DFT (r2SCAN) gives Ni$_6$GaSi [#123] a magnetic moment of 0.2 μ_B/atom. DFT (r2SCAN) predicts that La4TiSn8 [Pmm2] has a magnetic moment of 0.0 μ_B/atom. DFT (r2SCAN) predicts that Si$_3$Te$_5$Se [#14] has a magnetic moment of 0.0 μ_B/atom. DFT (r2SCAN) predicts that TlBaAl$_3$O$_6$ [#215] has a magnetic moment of 0.0 μ_B/atom. DFT (r2SCAN) gives BaCu(CO$_3$)F$_2$ [#176] a magnetic moment of 0.1 μ_B/atom. DFT (r2SCAN) gives Ag2RuF6 [C2/m] a magnetic moment of 0.0 μ_B/atom. DFT (r2SCAN) gives Sr$_2$GaAsN [#11] a magnetic moment of 0.1 μ_B/atom. optB88-vdW predicts that Hf3FeIr2 [P4/mmm] has a magnetic moment of 0.1 μ_B/atom. r2SCAN+rVV10 gives the (10$\bar{1}$0) surface plane of ZrNbMn$_4$ [#164] (d$_{slab}$ = 8.3 Å) a magnetic moment of 1.9 μ_B/atom. BLYP gives HfMnCoPt [#47] a magnetic moment of 1.0 μ_B/atom. DFT (r2SCAN) gives Cu$_{11}$Zn$_6$GeSe$_3$S$_{15}$ [#157] a magnetic moment of 0.0 μ_B/atom. DFT (r2SCAN) predicts that Pb$_3$GeS$_4$ [#6] has a magnetic moment of 0.0 μ_B/atom. DFT (r2SCAN) predicts that HfFe4Zr [F-43m] (on the lattice of HfFe4Pd) has a magnetic moment of 1.1 μ_B/atom. DFT (PBEsol) gives ScNb$_4$Fe$_5$ [#123] a magnetic moment of 0.3 μ_B/atom. r2SCAN+U predicts that Sr4FeSbO8 [Cmmm] has a magnetic moment of 0.0 μ_B/atom. r2SCAN+U gives Fe$_9$O$_{10}$ [#2] a magnetic moment of 0.3 μ_B/atom.